DFT results

Within r2SCAN, Pt3Sn4 (R-3m) is found to have an average QTAIM atomic volume of Pt of 23.2 Å^3 and an average QTAIM atomic volume of Sn of 19.8 Å^3. Within r2SCAN+U, CrMgO12P4 (C2/c) is found to have an average QTAIM atomic volume of Mg of 4.7 Å^3, an average QTAIM atomic volume of Cr of 10.0 Å^3, an average QTAIM atomic volume of P of 2.8 Å^3 and an average QTAIM atomic volume of O of 15.8 Å^3. NbPtV2 (P42/mmc) was studied in r2SCAN, where its average QTAIM atomic volume of Nb equals 14.2 Å^3, its average QTAIM atomic volume of V equals 11.7 Å^3 and its average QTAIM atomic volume of Pt equals 23.3 Å^3. Ca3O8Ta2 (I41/a) was studied in r2SCAN, where its average QTAIM atomic volume of Ca equals 11.9 Å^3, its average QTAIM atomic volume of Ta equals 9.4 Å^3 and its average QTAIM atomic volume of O equals 14.5 Å^3. C3H12Ag2Br2N6S3 (P2/c) was studied in r2SCAN+rVV10, where its average QTAIM atomic volume of Ag equals 20.7 Å^3, its average QTAIM atomic volume of C equals 6.6 Å^3, its average QTAIM atomic volume of N equals 15.7 Å^3, its average QTAIM atomic volume of H equals 3.2 Å^3, its average QTAIM atomic volume of S equals 25.6 Å^3 and its average QTAIM atomic volume of Br equals 38.6 Å^3. IrO6Rh2 (Pnnm) was studied in r2SCAN, where its average QTAIM atomic volume of Rh equals 11.4 Å^3, its average QTAIM atomic volume of Ir equals 11.7 Å^3 and its average QTAIM atomic volume of O equals 10.5 Å^3. Ta3V2Mo (Cmmm) was studied in r2SCAN, where its average QTAIM atomic volume of Ta equals 17.9 Å^3, its average QTAIM atomic volume of V equals 12.8 Å^3 and its average QTAIM atomic volume of Mo equals 18.3 Å^3.